In2AlN3 [I-4m2]; PET-MAD-S 1.6 (machine-learned potential); cell volume (12 atoms) 163.9 Å³
K2TcN3 [Cmcm]; r²SCAN; cell volume (Z = 4) 480.5 Å³; volume per atom 20.02 Å³
chalcopyrite LiInSe2 [I-42d]; PET-MAD-S 1.6+D3(BJ) (machine-learned potential); cell volume (Z = 4) 410.8 Å³
Na2ZnGeCl6 [R3]; r²SCAN; cell volume (hexagonal axes) 778.3 Å³; number of atoms in the cell 30
In2GeS [I-42d]; r2SCAN+rVV10; cell volume (Z = 4) 438.6 Å³; volume per atom 27.41 Å³
Cu3MgO4 [P-1]; r²SCAN; cell volume (8 atoms) 78.48 Å³
CaNiPt3O8 [R-3m]; r2SCAN+U; cell volume (hexagonal axes, Z = 3) 536.2 Å³
Li3Lu3ZnAg2 [P-6]; GGA-PBEsol; cell volume (9 atoms) 180.2 Å³